crystal, space group, system, functional, remark, result, measured
orthorhombic SiO₂ (silicon dioxide), "Cmc2₁, #36", -, r²SCAN, -, energy above the convex hull 13 meV atom⁻¹; energy of cohesion 6.46 eV atom⁻¹; crystal density 1.94 g cm⁻³, "SiO2 (phase not stated): density 2.65 g/cm³ (crystalline); SiO2 (α-quartz, P3121): cohesive energy 1857 kJ/mol (298 K, atomisation enthalpy at 25 °C)"
CsNaPtAs2, C2/c, "neutral Na vacancy, 30-atom cell, from the pure elements", SOGGA11, doubtful: it includes the strain energy of another functional's geometry, formation energy 1.03 eV, -
(0001)-oriented trigonal Mo₃S₂Se₄ surface, "P3m1, #156", "top layer Se, then Mo, Se, Se, Mo, Se and S, from the bulk band edges", HSE, -, conduction band minimum below the vacuum level 4.63 eV, -
monoclinic AsBr₂SbSn₄, "P2/m, #10", -, r²SCAN, "doubtful: differences from other cells or methods may come from unequal k-meshes, smearings or other settings; without LO-TO splitting", highest Γ-point phonon frequency 145 1/cm, -
willemite (zinc silicate), -, -, HSE, -, computed bandgap 4.78 eV, band gap 5.4 eV (willemite)
ZrTiSi2, P21/m, -, MS-PBEl, -, E_f -0.78 eV atom⁻¹, -
orthorhombic AsPSnZn, "I2₁2₁2₁, #24", -, r²SCAN, -, C44 51.6 GPa; C55 50.9 GPa; C66 51.9 GPa, -
Ni2GeSi, Pmc21, -, r²SCAN, -, vibrational contribution to the free energy at 50 K 41 meV atom⁻¹; vibrational contribution to the free energy at 100 K 39 meV atom⁻¹; vibrational contribution to the free energy at 200 K 26 meV atom⁻¹; vibrational contribution to the free energy at 298 K 3 meV atom⁻¹; vibrational contribution to the free energy at 600 K -108 meV atom⁻¹; vibrational contribution to the free energy at 1000 K -315 meV atom⁻¹, -
orthorhombic B₂CoMn₂, "Cmmm, #65", -, r²SCAN, -, Mn-site Vzz 1.44 ×10²¹ V/m²; η of the EFG at Mn 0.25; magnitude of the Mn quadrupole coupling constant 11.5 MHz; highest zero-field quadrupole resonance frequency of the Mn nuclei 3.40 MHz; Co-site Vzz -2.14 ×10²¹ V/m²; η of the EFG at Co 0.26, -
tetragonal Ca₂LaNSn, "P4/mmm, #123", -, r²SCAN, -, absorptance averaged over the solar spectrum in the opaque limit 63 %; VLT (10 nm film) 40 %; width of the hyperbolic frequency range 0.00 eV; absorptive part ε2 of the interband dielectric function averaged from 800 to 2500 nm 9.2, -
trigonal CdLiNaO₂, "P3m1, #156", +1.5% biaxial strain in the (11-20) plane, r²SCANh, -, computed bandgap 2.17 eV, -
amorphous S₃₆Sb₃₅As₂₉, -, -, r²SCAN+rVV10, a learned potential made the glass, volumetric mass density 4.60 g cm⁻³, -
orthorhombic As₃Ba₃NbO, "Pnma, #62", -, r²SCAN+rVV10 and r²SCAN, -, average ħω_LO 21 meV, -
orthorhombic Ge₂SSe, "Pmc2₁, #26", "substitutional gallium on the germanium site, site 2b at 0.5 0.36 0.25", r²SCAN+rVV10 with HSE06 band edges, -, "zero-phonon line for electron capture in charge state 0 1.02 eV; lattice reorganization energy λ (e⁻ capture, initial q = 0) 0.45 eV; mean phonon energy Eph for capture of an electron by the 0 charge state 22 meV; lower bound on the electron–phonon coupling strength (Huang–Rhys S) for electron capture at defect charge 0 21.1; classical ΔEb for nonradiative electron capture at charge 0 0.18 eV; vertical emission energy for radiative electron capture by the 0 state 0.57 eV", -
Mg2OS, Pmmn, at 6 GPa, GGA-PBEsol, -, computed Eg^dir 3.125 eV, -
trigonal N₆Nb₃Ta₂Ti, "P3m1, #156", -, PET-OMat-S (machine-learned potential), -, compression modulus 312 GPa, -